AFQMC on cohesion (against r²SCAN) run on tetragonal LiBeAs [P4/nmm, #129] finished: AFQMC correction to the cohesive energy = -0.04 eV per atom